SCAN run on Li2SnI4 in C2/m finished: unit cell volume (Z = 2) = 518.0 Å³, volume per atom = 37.00 Å³
MS2 run on Ag3Cl2Br in P-6m2 finished: unit cell volume = 134.5 Å³, number of atoms in the cell = 6
GFN1-xTB (tight binding) run on PbSi3CGe3 in R3m finished: unit cell volume (hexagonal axes, Z = 3) = 509.2 Å³
PET-OMat-S (machine-learned potential) run on ZrMo2CN2 in Imm2 finished: unit cell volume = 133.2 Å³, number of atoms in the cell = 12, volume per atom = 11.10 Å³
PBE run on MnP-type nickel monogermanide finished: unit cell volume = 111.8 Å³, number of formula units Z = 4, volume per atom = 13.98 Å³
r2SCAN run on ScGaAlN3 in P-3m1 finished: unit cell volume = 116.1 Å³, number of atoms in the cell = 12
rSCAN run on TiTaMoCo in F-43m finished: unit cell volume = 236.3 Å³, number of formula units Z = 4
r²SCAN+U+rVV10 run on K2CdCrCl6 in P2_1/c finished: unit cell volume = 500.4 Å³, number of atoms in the cell = 20